First-principles data

- TaNb3Mo3Al in R3: PBEsol+DMFT Sommerfeld coefficient 13.280 mJ/(mol K²)
- Ca2CrP3 in P-1, triclinic, -1% equibiaxial strain in (001): PBEsol+DMFT Sommerfeld coefficient 7.734 mJ/(mol K²)
- Hf2VTe6 in C2/m, monoclinic: PBEsol+DMFT Sommerfeld coefficient 53.811 mJ/(mol K²)
- Ni3PdAu2Zn2 in Fmmm: PBEsol+DMFT Sommerfeld coefficient 45.312 mJ/(mol K²)
- Co2NiAl in I-4m2, (100) surface, 5.4 Å film: PBEsol+DMFT Sommerfeld coefficient 57.20 mJ/(mol K²)
- Hf3VC3N in Cm, on the lattice of Ti3VC3N: PBEsol+DMFT Sommerfeld coefficient 4.176 mJ/(mol K²)
- NbIrCuAl in P42/mmc, tetragonal: PBEsol+DMFT Sommerfeld coefficient 6.380 mJ/(mol K²)
- MoVPt2Se8 in P2: PBEsol+DMFT Sommerfeld coefficient 19.28 mJ/(mol K²)
- TiNbAl6 in P4/mmm, tetragonal: PBEsol+DMFT Sommerfeld coefficient 12.840 mJ/(mol K²)
- SrRuIrS6 in P312: PBEsol+DMFT Sommerfeld coefficient 16.812 mJ/(mol K²)
- V2Pt(001) surface in I4/mmm, tetragonal, 11.8 Å thick: PBEsol+DMFT Sommerfeld coefficient 17.853 mJ/(mol K²)
- TiNbB4 in Pmmm, orthorhombic, SL with (m, n) = (1, 1): PBEsol+DMFT Sommerfeld coefficient 3.906 mJ/(mol K²)
- VSn2PtSe8 in P3m1, trigonal, ε = +1.6% along [0001], all other strain components zero: PBEsol+DMFT Sommerfeld coefficient 62.62 mJ/(mol K²)
- Ni6AlSe2 in I4mm, tetragonal, cell parameters taken from Ni6AlTe2: PBEsol+DMFT Sommerfeld coefficient 26.127 mJ/(mol K²)
- MgSc3Ni2 in P4/mmm, tetragonal: PBEsol+DMFT Sommerfeld coefficient 11.952 mJ/(mol K²)
- HfNiGe in P63mc: PBEsol+DMFT Sommerfeld coefficient 1.974 mJ/(mol K²)